## AlInGa6Sb6As2 in Imm2
DFT-PBE results
cell volume V: 936.8 Å³
number of formula units Z: 2
volume per atom: 29.28 Å³

## Na2RuZnH6 in Fm-3m
DFT (r2SCAN) results
unit cell volume: 357.6 Å³
number of atoms in the cell: 40

## BaZnF4 (barium zinc fluoride) in R-3m
DFT-PBEsol results
volume of the conventional unit cell (hexagonal axes): 266.8 Å³
number of atoms in the cell: 18

## CaTl2Te4 in Cccm
DFT-PBEsol results
volume of the unit cell (28 atoms): 936.4 Å³
volume per atom: 33.44 Å³

## Sc4GaN5 in C2/m
PET-MAD-S 1.6+D3(BJ) (machine-learned potential) results
cell volume: 216.3 Å³
number of formula units Z: 2

## Rb2SeF4Br2 in I4/mmm
DFT (r2SCAN) results
volume of the unit cell: 467.4 Å³
number of formula units Z: 2

## SnGe3Se4 in Pm
SevenNet-l3i5 (machine-learned potential) results
unit cell volume (8 atoms): 202.3 Å³

## CSiGe in Cm
SevenNet-0 (machine-learned potential) results
remark: doubtful: it relaxed to a cell whose proportions differ from the given one's by over 8%
unit-cell volume: 171.2 Å³
number of atoms in the cell: 12

## RbNdTa2O6 in Cm
DFT (r2SCAN) results
unit cell volume (Z = 14): 2075 Å³

## ZrInSn2 in P4/mmm
MACE-MPA-0 (machine-learned potential) results
volume of the unit cell: 95.75 Å³
number of atoms in the cell: 4

## Hf3PtS3Se5 in P3m1
vdW-DF2 results
unit cell volume: 310.6 Å³
number of formula units Z: 1

## Co2S3 (cobalt(III) sulfide) in R-3c
DFT (r2SCAN) results
unit-cell volume (hexagonal axes): 418.5 Å³
number of atoms in the cell: 30